Computed values

formula; symmetry; functional; E_exfol [meV Å⁻²]
CdI2-type MnI2; -; r²SCAN+rVV10; 12.4
Nb7S12F; P31m; r²SCAN+rVV10; 5.7